Calculated properties

According to HSE, Tl2Ti3Sn(PO4)6 (space group R3) has a unit-cell volume (hexagonal axes, 108 atoms) of 1442 Å³.

At the r2SCAN+rVV10 level, MgGe2Bi2 (space group I4_1/amd) shows a unit-cell volume of 631.8 Å³, a number of formula units Z of 4 and a volume per atom of 31.59 Å³.

At the r2SCAN+rVV10 level, EuLuAgTe3 (space group Cmcm) shows a unit-cell volume (Z = 4) of 698.6 Å³ and a volume per atom of 29.11 Å³.

At the r²SCAN level, CrSbSe2 (space group R-3m) shows a unit-cell volume (hexagonal axes, Z = 3) of 287.0 Å³ and a volume per atom of 23.92 Å³.

According to GGA-PBEsol, uranium monoarsenide (UAs) (space group Fm-3m) has a unit-cell volume of 183.7 Å³, a number of atoms in the cell of 8 and a volume per atom of 22.97 Å³.

According to r2SCAN+rVV10, BaLa2Be3Si3 (space group P-6m2) has a unit-cell volume of 193.8 Å³, a number of formula units Z of 1 and a volume per atom of 21.53 Å³.

At the GGA-PBEsol level, Sn2OFBr (space group Cmme) shows a unit-cell volume of 394.6 Å³ and a number of atoms in the cell of 20.

According to r²SCAN, Cr2S2Cl (space group Pnma) has a unit-cell volume of 377.4 Å³ and a number of formula units Z of 4.

According to GGA-PBEsol, Rb2Ba2AsSb (space group P4mm) has a unit-cell volume of 273.0 Å³ and a number of formula units Z of 1.

According to PET-MAD-S 1.6 (machine-learned potential), MgLi2SiS4 (space group C2) has a unit-cell volume (Z = 2) of 324.3 Å³ and a volume per atom of 20.27 Å³.

According to r²SCAN, calcium pernitride (CaN2) (space group Immm) has a unit-cell volume of 82.98 Å³, a number of atoms in the cell of 6 and a volume per atom of 13.83 Å³.

According to r²SCAN, NbMn4Al8 (space group I4/mmm) has a unit-cell volume (Z = 2) of 378.6 Å³.

According to r²SCAN, Cs2PdI6 (space group I4/mmm) has a unit-cell volume of 767.3 Å³, a number of atoms in the cell of 18 and a volume per atom of 42.63 Å³.

At the GGA-PBEsol level, Al4NPAs2 (space group R3m) shows a unit-cell volume (hexagonal axes) of 454.1 Å³, a number of formula units Z of 3 and a volume per atom of 18.92 Å³.

According to optB88-vdW, TiHfCN (space group P4/mmm) has a unit-cell volume of 44.59 Å³ and a number of formula units Z of 1.

At the LDA level, tetragonal WSi2 (space group I4/mmm) shows a unit-cell volume (Z = 2) of 79.46 Å³.

At the PET-MAD-S 1.6 (machine-learned potential) level, Sr2TaO4 (space group I4/mmm) shows a unit-cell volume of 203.0 Å³ and a number of formula units Z of 2.

According to GGA-PBE, Nd6Ni16Al7 (space group Fm-3m) has a unit-cell volume of 1829 Å³, a number of atoms in the cell of 116 and a volume per atom of 15.77 Å³.

According to r2SCAN+rVV10, Cs2KRbS2 (space group P-4m2) has a unit-cell volume of 241.3 Å³ and a number of atoms in the cell of 6.

At the LDA level, LaNi2Al3 (space group P6/mmm) shows a unit-cell volume (Z = 1) of 96.33 Å³.

At the SevenNet-l3i5 (machine-learned potential) level, Na2TaNbO6 (space group C2) shows a unit-cell volume (20 atoms) of 281.6 Å³.

According to rev-vdW-DF2, MoTlOCl4 (space group C2) has a unit-cell volume of 331.7 Å³ and a number of atoms in the cell of 14.

At the GGA-PBE level, thallium arsenic selenide (Tl3AsSe3) (space group R3m) shows a unit-cell volume (hexagonal axes) of 667.2 Å³, a number of formula units Z of 3 and a volume per atom of 31.77 Å³.

According to r²SCAN, LuCo2Al3 (space group P6/mmm) has a unit-cell volume (Z = 1) of 91.44 Å³.

According to OFR2, HfPt (space group P4/nmm) has a unit-cell volume (4 atoms) of 73.87 Å³.

According to GGA-PBEsol, Ta2Zr2Ru (space group I4/mmm) has a unit-cell volume (10 atoms) of 184.6 Å³ and a volume per atom of 18.46 Å³.

At the r²SCAN level, Cd3Zn3S4Se2 (space group Cm) shows a unit-cell volume of 559.8 Å³, a number of formula units Z of 2 and a volume per atom of 23.33 Å³.

According to r2SCANh, Bi12In19IrO48 (space group P1) has a unit-cell volume (Z = 1) of 1170 Å³.

According to r²SCAN, Fe14CoGa (space group Cmmm) has a unit-cell volume of 377.0 Å³ and a number of atoms in the cell of 32.

At the LDA level, Cu6B2C3O3 (space group Pmm2) shows a unit-cell volume of 136.8 Å³ and a number of formula units Z of 1.

According to r²SCAN, InRuO3 (space group P31c) has a unit-cell volume (20 atoms) of 233.4 Å³.

According to r²SCAN, Li2CuF5 (space group C2/c) has a unit-cell volume (Z = 4) of 321.3 Å³ and a volume per atom of 10.04 Å³.